Task: estimate the r2SCAN meta-GGA result for CsBa2Zn2F9 in R3m.
Answer: electric field gradient Vzz at Cs 3.01 ×10²¹ V/m², EFG asymmetry parameter η at the Cs site 0.00, size of the Cs NMR quadrupolar coupling CQ 0.249 MHz and highest NQR transition frequency for Cs 0.053 MHz

Q: What does r2SCAN+rVV10 give for SnFr2At2Cl2 in I4/mmm, tetragonal?
A: The electric field gradient Vzz at Cl is 10.2 ×10²¹ V/m², the EFG asymmetry parameter η at the Cl site is 0.18, the size of the Cl NMR quadrupolar coupling CQ is 20.2 MHz and the highest NQR transition frequency for Cl is 10.2 MHz.

Q: What does r2SCAN meta-GGA give for CoCdIO6 in P312, trigonal?
A: The electric field gradient Vzz at I is 4.92 ×10²¹ V/m², the EFG asymmetry parameter η at the I site is 0.00, the size of the I NMR quadrupolar coupling CQ is 81.8 MHz, the highest NQR transition frequency for I is 24.5 MHz, the electric field gradient Vzz at O is -12.9 ×10²¹ V/m² and the EFG asymmetry parameter η at the O site is 0.94.

Task: estimate the r2SCAN+rVV10 result for CuSr6Sb2 in P-62m, hexagonal.
Answer: electric field gradient Vzz at Cu 4.05 ×10²¹ V/m², EFG asymmetry parameter η at the Cu site 0.00, size of the Cu NMR quadrupolar coupling CQ 21.5 MHz, highest NQR transition frequency for Cu 10.8 MHz, electric field gradient Vzz at Sb 0.16 ×10²¹ V/m² and EFG asymmetry parameter η at the Sb site 0.00

Q: What does r2SCAN meta-GGA give for BaRhZnGa2 in P4/mmm?
A: The electric field gradient Vzz at Zn is -13.4 ×10²¹ V/m², the EFG asymmetry parameter η at the Zn site is 0.00, the size of the Zn NMR quadrupolar coupling CQ is 39.4 MHz, the highest NQR transition frequency for Zn is 11.8 MHz, the electric field gradient Vzz at Ga is -18.9 ×10²¹ V/m² and the EFG asymmetry parameter η at the Ga site is 0.12.

Q: What does r2SCAN meta-GGA give for MnYbSi in Pnma, orthorhombic?
A: The electric field gradient Vzz at Mn is 1.50 ×10²¹ V/m², the EFG asymmetry parameter η at the Mn site is 0.95, the size of the Mn NMR quadrupolar coupling CQ is 12.0 MHz, the highest NQR transition frequency for Mn is 3.19 MHz, the electric field gradient Vzz at Si is 1.37 ×10²¹ V/m² and the EFG asymmetry parameter η at the Si site is 0.46.

Task: estimate the r2SCAN meta-GGA result for CuUPO in P4/nmm, tetragonal.
Answer: electric field gradient Vzz at O 0.40 ×10²¹ V/m², EFG asymmetry parameter η at the O site 0.00, size of the O NMR quadrupolar coupling CQ 0.248 MHz and highest NQR transition frequency for O 0.074 MHz

Task: estimate the r2SCAN meta-GGA result for ZrP2 in I4/mcm.
Answer: electric field gradient Vzz at Zr -2.23 ×10²¹ V/m², EFG asymmetry parameter η at the Zr site 0.00, size of the Zr NMR quadrupolar coupling CQ 9.49 MHz, highest NQR transition frequency for Zr 2.85 MHz, electric field gradient Vzz at P 5.83 ×10²¹ V/m² and EFG asymmetry parameter η at the P site 0.50

Q: What does r2SCAN meta-GGA give for TlHf2C MAX phase?
A: The electric field gradient Vzz at C is 0.19 ×10²¹ V/m² and the EFG asymmetry parameter η at the C site is 0.00.

Task: estimate the r2SCAN+U+rVV10 result for Cr3Cl5F in Cmmm, orthorhombic.
Answer: electric field gradient Vzz at F -6.80 ×10²¹ V/m² and EFG asymmetry parameter η at the F site 0.99

Task: estimate the r2SCAN+rVV10 result for TcCs2Cl2F4 in C2/m, monoclinic.
Answer: electric field gradient Vzz at F 10.6 ×10²¹ V/m² and EFG asymmetry parameter η at the F site 0.10

Q: What does r2SCAN meta-GGA give for ReLiNaCl6 in P-31c, trigonal?
A: The electric field gradient Vzz at Na is -0.192 ×10²¹ V/m², the EFG asymmetry parameter η at the Na site is 0.01, the size of the Na NMR quadrupolar coupling CQ is 0.482 MHz, the highest NQR transition frequency for Na is 0.241 MHz, the electric field gradient Vzz at Li is 0.012 ×10²¹ V/m² and the EFG asymmetry parameter η at the Li site is 0.03.

Q: What does r2SCAN meta-GGA give for Sr3Tl2Pb in Cmmm?
A: The electric field gradient Vzz at Tl is 2.23 ×10²¹ V/m², the EFG asymmetry parameter η at the Tl site is 0.86, the electric field gradient Vzz at Pb is 22.0 ×10²¹ V/m² and the EFG asymmetry parameter η at the Pb site is 0.06.

Task: estimate the r2SCAN+rVV10 result for SnTl2Cl6 in Fm-3m, cubic.
Answer: electric field gradient Vzz at Tl 0.00 ×10²¹ V/m², electric field gradient Vzz at Sn 0.00 ×10²¹ V/m², electric field gradient Vzz at Cl 14.8 ×10²¹ V/m², EFG asymmetry parameter η at the Cl site 0.00, size of the Cl NMR quadrupolar coupling CQ 29.1 MHz and highest NQR transition frequency for Cl 14.6 MHz

Task: estimate the r2SCAN+rVV10 result for InLaBa2Se4 in P2/m, monoclinic.
Answer: electric field gradient Vzz at La -7.26 ×10²¹ V/m², EFG asymmetry parameter η at the La site 0.59, size of the La NMR quadrupolar coupling CQ 36.2 MHz, highest NQR transition frequency for La 7.47 MHz, electric field gradient Vzz at In 0.81 ×10²¹ V/m² and EFG asymmetry parameter η at the In site 0.72

Task: estimate the r2SCAN+rVV10 result for Ga2Ca5Sb6 in Pbam, orthorhombic.
Answer: electric field gradient Vzz at Ga 4.45 ×10²¹ V/m², EFG asymmetry parameter η at the Ga site 0.19, size of the Ga NMR quadrupolar coupling CQ 18.4 MHz and highest NQR transition frequency for Ga 9.26 MHz

Q: What does r2SCAN+U+rVV10 give for KPbCuBr5 in C2/c?
A: The electric field gradient Vzz at K is 1.67 ×10²¹ V/m², the EFG asymmetry parameter η at the K site is 0.71, the size of the K NMR quadrupolar coupling CQ is 2.43 MHz, the highest NQR transition frequency for K is 1.31 MHz, the electric field gradient Vzz at Pb is -13.2 ×10²¹ V/m² and the EFG asymmetry parameter η at the Pb site is 0.48.

Task: estimate the r2SCAN meta-GGA result for Zr4CBi2N in P-3m1, trigonal.
Answer: electric field gradient Vzz at N -0.55 ×10²¹ V/m², EFG asymmetry parameter η at the N site 0.00, size of the N NMR quadrupolar coupling CQ 0.274 MHz and highest NQR transition frequency for N 0.205 MHz

Task: estimate the r2SCAN meta-GGA result for Sn4Zr3Sc2 in P2_1/c, monoclinic.
Answer: electric field gradient Vzz at Sc 1.36 ×10²¹ V/m², EFG asymmetry parameter η at the Sc site 0.80, size of the Sc NMR quadrupolar coupling CQ 7.26 MHz and highest NQR transition frequency for Sc 1.45 MHz

Task: estimate the r2SCAN+rVV10 result for Ca2Mg(NO3)6·12H2O in R-3, rhombohedral.
Answer: electric field gradient Vzz at Ca -0.76 ×10²¹ V/m², EFG asymmetry parameter η at the Ca site 0.00, size of the Ca NMR quadrupolar coupling CQ 0.745 MHz, highest NQR transition frequency for Ca 0.160 MHz, electric field gradient Vzz at Mg 0.73 ×10²¹ V/m² and EFG asymmetry parameter η at the Mg site 0.00

Q: What does r2SCAN meta-GGA give for PbNbP2O8 in C2/m, monoclinic?
A: The electric field gradient Vzz at P is -3.32 ×10²¹ V/m² and the EFG asymmetry parameter η at the P site is 0.58.

Task: estimate the r2SCAN meta-GGA result for IrTl2F6 in P-3m1, trigonal.
Answer: electric field gradient Vzz at Tl 1.66 ×10²¹ V/m², EFG asymmetry parameter η at the Tl site 0.00, electric field gradient Vzz at F 16.3 ×10²¹ V/m² and EFG asymmetry parameter η at the F site 0.17

Q: What does r2SCAN meta-GGA give for FeRh2Pt8 in C2/m?
A: The electric field gradient Vzz at Fe is -0.61 ×10²¹ V/m² and the electric field gradient Vzz at Rh is -1.03 ×10²¹ V/m².

Q: What does r2SCAN meta-GGA give for Pt2TlSe3 in P-3m1, trigonal?
A: The electric field gradient Vzz at Tl is -16.0 ×10²¹ V/m², the EFG asymmetry parameter η at the Tl site is 0.00, the electric field gradient Vzz at Se is -11.1 ×10²¹ V/m² and the EFG asymmetry parameter η at the Se site is 0.02.

Task: estimate the r2SCAN meta-GGA result for Bi2AuPd2 in Immm, orthorhombic.
Answer: electric field gradient Vzz at Pd -4.83 ×10²¹ V/m², EFG asymmetry parameter η at the Pd site 0.69, size of the Pd NMR quadrupolar coupling CQ 77.2 MHz, highest NQR transition frequency for Pd 21.5 MHz and electric field gradient Vzz at Bi 6.23 ×10²¹ V/m²

Q: What does r2SCAN meta-GGA give for Al2MgO4 in Imma, orthorhombic?
A: The electric field gradient Vzz at Mg is 0.68 ×10²¹ V/m², the EFG asymmetry parameter η at the Mg site is 0.86, the size of the Mg NMR quadrupolar coupling CQ is 3.28 MHz and the highest NQR transition frequency for Mg is 0.888 MHz.

Task: estimate the r2SCAN meta-GGA result for ZrHf2As in Cmcm, orthorhombic.
Answer: electric field gradient Vzz at Hf -4.84 ×10²¹ V/m², EFG asymmetry parameter η at the Hf site 0.45, size of the Hf NMR quadrupolar coupling CQ 395 MHz, highest NQR transition frequency for Hf 82.8 MHz, electric field gradient Vzz at Zr 7.39 ×10²¹ V/m² and EFG asymmetry parameter η at the Zr site 0.75

Q: What does r2SCAN meta-GGA give for YScCr2Si2C in Cm?
A: The electric field gradient Vzz at Y is 0.92 ×10²¹ V/m², the EFG asymmetry parameter η at the Y site is 0.66, the electric field gradient Vzz at Sc is -0.85 ×10²¹ V/m², the EFG asymmetry parameter η at the Sc site is 0.90, the size of the Sc NMR quadrupolar coupling CQ is 4.51 MHz and the highest NQR transition frequency for Sc is 0.883 MHz.

Task: estimate the r2SCAN meta-GGA result for Co2La2Cl in P-6m2, hexagonal.
Answer: electric field gradient Vzz at La -1.39 ×10²¹ V/m², EFG asymmetry parameter η at the La site 0.00, size of the La NMR quadrupolar coupling CQ 6.91 MHz, highest NQR transition frequency for La 1.48 MHz, electric field gradient Vzz at Cl 0.94 ×10²¹ V/m² and EFG asymmetry parameter η at the Cl site 0.00

Q: What does r2SCAN meta-GGA give for CoSmGe2 in Cmcm, orthorhombic?
A: The electric field gradient Vzz at Co is 0.60 ×10²¹ V/m², the EFG asymmetry parameter η at the Co site is 0.80, the size of the Co NMR quadrupolar coupling CQ is 6.08 MHz and the highest NQR transition frequency for Co is 1.22 MHz.

Task: estimate the r2SCAN+rVV10 result for Cs2BiTe3 in Cmcm.
Answer: electric field gradient Vzz at Cs 5.14 ×10²¹ V/m², EFG asymmetry parameter η at the Cs site 0.10, size of the Cs NMR quadrupolar coupling CQ 0.427 MHz, highest NQR transition frequency for Cs 0.091 MHz, electric field gradient Vzz at Bi -31.8 ×10²¹ V/m² and EFG asymmetry parameter η at the Bi site 0.74

Q: What does r2SCAN+U give for EuNiB3O7 in Cmme?
A: The electric field gradient Vzz at Ni is -4.44 ×10²¹ V/m², the EFG asymmetry parameter η at the Ni site is 0.23, the size of the Ni NMR quadrupolar coupling CQ is 17.4 MHz and the highest NQR transition frequency for Ni is 8.78 MHz.